First-principles data

At the r2SCAN level, MoNiB2 (Pnma) (remark: metallic, and in good metals electrons carry most of the heat) shows a bulk over shear modulus of 1.72, a longitudinal sound speed of 7.88 km/s, a transverse sound speed of 4.51 km/s, a mean sound speed of 5.01 km/s, a Debye temperature of 711 K and a minimum lattice thermal conductivity of 2.1 W/(m K). In the lab, HfRh (phase not stated) shows a Debye temperature of 270 K (calorimetric, annealed 3 h at 1600 °C, low-temperature specific heat). At the r2SCAN level, CsCl-type HfRh (remark: metallic, and in good metals electrons carry most of the heat) shows a bulk over shear modulus of 9.39, a longitudinal sound speed of 4.00 km/s, a transverse sound speed of 1.22 km/s, a mean sound speed of 1.39 km/s, a Debye temperature of 160 K and a minimum lattice thermal conductivity of 0.54 W/(m K). At the r2SCAN level, Mg2OSe (Pmmn) shows a bulk over shear modulus of 1.63, a longitudinal sound speed of 6.44 km/s, a transverse sound speed of 3.74 km/s, a mean sound speed of 4.15 km/s, a Debye temperature of 501 K and a minimum lattice thermal conductivity of 1.3 W/(m K). According to r2SCAN, Ca2Ni3RuP4 (P-4m2) (remark: metallic, and in good metals electrons carry most of the heat) has a bulk over shear modulus of 2.19, a longitudinal sound speed of 6.16 km/s, a transverse sound speed of 3.28 km/s, a mean sound speed of 3.66 km/s, a Debye temperature of 446 K and a minimum lattice thermal conductivity of 1.2 W/(m K). At the r2SCAN+rVV10 level, BaB2Se4 (Cccm) shows a bulk over shear modulus of 2.01, a longitudinal sound speed of 3.74 km/s, a transverse sound speed of 2.04 km/s, a mean sound speed of 2.28 km/s, a Debye temperature of 234 K and a minimum lattice thermal conductivity of 0.52 W/(m K). According to r2SCAN, Ba7Ta3O15 (P1) has a bulk over shear modulus of 2.62, a longitudinal sound speed of 4.21 km/s, a transverse sound speed of 2.12 km/s, a mean sound speed of 2.37 km/s, a Debye temperature of 277 K and a minimum lattice thermal conductivity of 0.72 W/(m K). At the r2SCAN level, Er2Co3Si5 (C2/c) (remark: metallic, and in good metals electrons carry most of the heat) shows a bulk over shear modulus of 1.62, a longitudinal sound speed of 6.08 km/s, a transverse sound speed of 3.54 km/s, a mean sound speed of 3.93 km/s, a Debye temperature of 481 K and a minimum lattice thermal conductivity of 1.2 W/(m K). At the r2SCAN level, GdPtSn (Pnma) (remark: metallic, and in good metals electrons carry most of the heat) shows a bulk over shear modulus of 2.59, a longitudinal sound speed of 3.85 km/s, a transverse sound speed of 1.95 km/s, a mean sound speed of 2.18 km/s, a Debye temperature of 231 K and a minimum lattice thermal conductivity of 0.55 W/(m K). According to r2SCAN, EuMgNiH4 (P213) has a bulk over shear modulus of 1.61, a longitudinal sound speed of 4.41 km/s, a transverse sound speed of 2.57 km/s, a mean sound speed of 2.85 km/s, a Debye temperature of 381 K and a minimum lattice thermal conductivity of 1.1 W/(m K). At the r2SCAN level, Ca4YMg5 (P4/mmm) (remark: metallic, and in good metals electrons carry most of the heat) shows a bulk over shear modulus of 1.62, a longitudinal sound speed of 5.14 km/s, a transverse sound speed of 2.99 km/s, a mean sound speed of 3.32 km/s, a Debye temperature of 316 K and a minimum lattice thermal conductivity of 0.63 W/(m K). At the r2SCAN level, Cs2Pt(IO3)6 (R-3) shows a bulk over shear modulus of 1.44, a longitudinal sound speed of 3.07 km/s, a transverse sound speed of 1.84 km/s, a mean sound speed of 2.04 km/s, a Debye temperature of 235 K and a minimum lattice thermal conductivity of 0.57 W/(m K). At the r2SCAN level, DyRu2SiC (Cmcm) (remark: metallic, and in good metals electrons carry most of the heat) shows a bulk over shear modulus of 2.35, a longitudinal sound speed of 5.86 km/s, a transverse sound speed of 3.05 km/s, a mean sound speed of 3.42 km/s, a Debye temperature of 413 K and a minimum lattice thermal conductivity of 1.1 W/(m K).